Crystal; Space group; Functional; Result
AgAu2; Pnma; DFT-r2SCAN; "silver 4d density of states at the Fermi energy per eV per silver atom 0.046; gold 5d density of states at the Fermi energy per eV per gold atom 0.076"
PdAu2In2; R-3m, #166; DFT-r2SCAN; "palladium 4d density of states at the Fermi energy per eV per palladium atom 0.16; gold 5d density of states at the Fermi energy per eV per gold atom 0.074; indium 5s density of states at the Fermi energy per eV per indium atom 0.10; indium 5p density of states at the Fermi energy per eV per indium atom 0.27"
Ti5PdZn6; Immm; DFT-r2SCAN; "titanium 3d density of states at the Fermi energy per eV per titanium atom 0.91; palladium 4d density of states at the Fermi energy per eV per palladium atom 0.31; zinc 3d density of states at the Fermi energy per eV per zinc atom 0.014"
ordered TaGa1.5Al1.5; P-4m2, #115; DFT-r2SCAN; "tantalum 5d density of states at the Fermi energy per eV per tantalum atom 0.40; gallium 4s density of states at the Fermi energy per eV per gallium atom 0.002; gallium 4p density of states at the Fermi energy per eV per gallium atom 0.048; aluminum 3p density of states at the Fermi energy per eV per aluminum atom 0.023"
HfRhAl; Pnma, #62; DFT-r2SCAN; "hafnium 5d density of states at the Fermi energy per eV per hafnium atom 0.67; rhodium 4d density of states at the Fermi energy per eV per rhodium atom 0.27; aluminum 3p density of states at the Fermi energy per eV per aluminum atom 0.30"
Ca5Pt2Au; I4/mcm, #140; DFT-r2SCAN; "calcium 3d density of states at the Fermi energy per eV per calcium atom 0.42; platinum 5d density of states at the Fermi energy per eV per platinum atom 0.11; gold 5d density of states at the Fermi energy per eV per gold atom 0.037"
B2 AuZn; -; DFT-r2SCAN; "gold 5d density of states at the Fermi energy per eV per gold atom 0.053; zinc 3d density of states at the Fermi energy per eV per zinc atom 0.005"
Ti2P; Pnma, #62; DFT-r2SCAN; "titanium 3d density of states at the Fermi energy per eV per titanium atom 1.07; phosphorus 3p density of states at the Fermi energy per eV per phosphorus atom 0.072"
Sc2PtGa3; P3m1, #156; DFT-r2SCAN; "scandium 3d density of states at the Fermi energy per eV per scandium atom 0.83; platinum 5d density of states at the Fermi energy per eV per platinum atom 0.31; gallium 4s density of states at the Fermi energy per eV per gallium atom 0.034; gallium 4p density of states at the Fermi energy per eV per gallium atom 0.32"
YAg6Al2; P4/mmm; DFT-r2SCAN; "yttrium 4d density of states at the Fermi energy per eV per yttrium atom 1.10; silver 4d density of states at the Fermi energy per eV per silver atom 0.054; aluminum 3p density of states at the Fermi energy per eV per aluminum atom 0.56"
LaAu2Al2; P4/nmm, #129; DFT-r2SCAN; "lanthanum 5d density of states at the Fermi energy per eV per lanthanum atom 1.07; lanthanum 4f density of states at the Fermi energy per eV per lanthanum atom 0.095; gold 5d density of states at the Fermi energy per eV per gold atom 0.11; aluminum 3p density of states at the Fermi energy per eV per aluminum atom 0.48"
TbMnSi; Pnma, #62; DFT-r2SCAN; "terbium 5d density of states at the Fermi energy per eV per terbium atom 1.01; manganese 3d density of states at the Fermi energy per eV per manganese atom 0.72; silicon 3p density of states at the Fermi energy per eV per silicon atom 0.14"
MgAgGa14; P4/mmm; DFT-r2SCAN; "silver 4d density of states at the Fermi energy per eV per silver atom 0.063; gallium 4s density of states at the Fermi energy per eV per gallium atom 0.13; gallium 4p density of states at the Fermi energy per eV per gallium atom 0.24"
Zr4NiPd; P4/mcc, #124; DFT-r2SCAN; "zirconium 4d density of states at the Fermi energy per eV per zirconium atom 1.09; nickel 3d density of states at the Fermi energy per eV per nickel atom 0.47; palladium 4d density of states at the Fermi energy per eV per palladium atom 0.14"
Mg2Ni21B6; Fm-3m, #225; DFT-r2SCAN; "nickel 3d density of states at the Fermi energy per eV per nickel atom 0.69; boron 2p density of states at the Fermi energy per eV per boron atom 0.15"
La4ZrZn5; P4/mmm, #123; DFT-r2SCAN; "lanthanum 5d density of states at the Fermi energy per eV per lanthanum atom 1.44; lanthanum 4f density of states at the Fermi energy per eV per lanthanum atom 0.14; zirconium 4d density of states at the Fermi energy per eV per zirconium atom 0.79; zinc 3d density of states at the Fermi energy per eV per zinc atom 0.017"
ZrTiTe3; Cmc2_1, #36; r²SCAN+rVV10; "zirconium 4d density of states at the Fermi energy per eV per zirconium atom 0.25; titanium 3d density of states at the Fermi energy per eV per titanium atom 0.44; tellurium 5s density of states at the Fermi energy per eV per tellurium atom 0.003; tellurium 5p density of states at the Fermi energy per eV per tellurium atom 0.065"
YCu2S3; C2/m, #12; DFT-r2SCAN; "yttrium 4d density of states at the Fermi energy per eV per yttrium atom 0.13; copper 3d density of states at the Fermi energy per eV per copper atom 0.60; sulfur 3p density of states at the Fermi energy per eV per sulfur atom 0.57"
Mg8PdSi2; C2/m, #12; DFT-r2SCAN; "palladium 4d density of states at the Fermi energy per eV per palladium atom 0.087; silicon 3p density of states at the Fermi energy per eV per silicon atom 0.19"
ZrCoRuSn; F-43m; DFT-r2SCAN; "zirconium 4d density of states at the Fermi energy per eV per zirconium atom 0.33; cobalt 3d density of states at the Fermi energy per eV per cobalt atom 0.30; ruthenium 4d density of states at the Fermi energy per eV per ruthenium atom 0.40; tin 5s density of states at the Fermi energy per eV per tin atom 0.016; tin 5p density of states at the Fermi energy per eV per tin atom 0.21"
Sn (tin); P6_3/mmc, #194; DFT-r2SCAN; "tin 5s density of states at the Fermi energy per eV per tin atom 0.085; tin 5p density of states at the Fermi energy per eV per tin atom 0.43"
Zr2CrIr2CuAl2; P-4m2; DFT-r2SCAN; "zirconium 4d density of states at the Fermi energy per eV per zirconium atom 0.27; chromium 3d density of states at the Fermi energy per eV per chromium atom 0.32; iridium 5d density of states at the Fermi energy per eV per iridium atom 0.17; copper 3d density of states at the Fermi energy per eV per copper atom 0.11; aluminum 3p density of states at the Fermi energy per eV per aluminum atom 0.15"
Pd2IrSe6; C2/m, #12; r²SCAN+rVV10; "palladium 4d density of states at the Fermi energy per eV per palladium atom 0.098; iridium 5d density of states at the Fermi energy per eV per iridium atom 0.31; selenium 4p density of states at the Fermi energy per eV per selenium atom 0.25"
CuPt4Se8; F-43m; DFT-r2SCAN; "copper 3d density of states at the Fermi energy per eV per copper atom 0.071; platinum 5d density of states at the Fermi energy per eV per platinum atom 0.43; selenium 4p density of states at the Fermi energy per eV per selenium atom 0.34"
Ta2FeB2; P4/mbm; DFT-r2SCAN; "tantalum 5d density of states at the Fermi energy per eV per tantalum atom 0.43; iron 3d density of states at the Fermi energy per eV per iron atom 0.48; boron 2p density of states at the Fermi energy per eV per boron atom 0.11"
TaIr5Ga4; P4/mmm, #123; DFT-r2SCAN; "tantalum 5d density of states at the Fermi energy per eV per tantalum atom 0.65; iridium 5d density of states at the Fermi energy per eV per iridium atom 0.24; gallium 4s density of states at the Fermi energy per eV per gallium atom 0.047; gallium 4p density of states at the Fermi energy per eV per gallium atom 0.074"
U2Mo3Si4; P2_1/c, #14; DFT-r2SCAN; "uranium 6d density of states at the Fermi energy per eV per uranium atom 0.21; uranium 5f density of states at the Fermi energy per eV per uranium atom 1.40; molybdenum 4d density of states at the Fermi energy per eV per molybdenum atom 0.66; silicon 3p density of states at the Fermi energy per eV per silicon atom 0.079"
TiTa2C2; C2/c, #15; DFT-r2SCAN; "titanium 3d density of states at the Fermi energy per eV per titanium atom 0.90; tantalum 5d density of states at the Fermi energy per eV per tantalum atom 0.73; carbon 2p density of states at the Fermi energy per eV per carbon atom 0.098"
LuRuGa2; P2_1/m, #11; DFT-r2SCAN; "lutetium 5d density of states at the Fermi energy per eV per lutetium atom 0.36; lutetium 4f density of states at the Fermi energy per eV per lutetium atom 0.004; ruthenium 4d density of states at the Fermi energy per eV per ruthenium atom 0.69; gallium 4s density of states at the Fermi energy per eV per gallium atom 0.032; gallium 4p density of states at the Fermi energy per eV per gallium atom 0.25"
Ti4VS8; R-3m; DFT-r2SCAN; "titanium 3d density of states at the Fermi energy per eV per titanium atom 0.94; vanadium 3d density of states at the Fermi energy per eV per vanadium atom 0.12; sulfur 3p density of states at the Fermi energy per eV per sulfur atom 0.069"
Sc5Pt4Ge6; Immm, #71; DFT-r2SCAN; "scandium 3d density of states at the Fermi energy per eV per scandium atom 0.47; platinum 5d density of states at the Fermi energy per eV per platinum atom 0.14; germanium 4s density of states at the Fermi energy per eV per germanium atom 0.008; germanium 4p density of states at the Fermi energy per eV per germanium atom 0.12"
Zr4CuP; P4/mcc, #124; DFT-r2SCAN; "zirconium 4d density of states at the Fermi energy per eV per zirconium atom 0.96; copper 3d density of states at the Fermi energy per eV per copper atom 0.16; phosphorus 3p density of states at the Fermi energy per eV per phosphorus atom 0.13"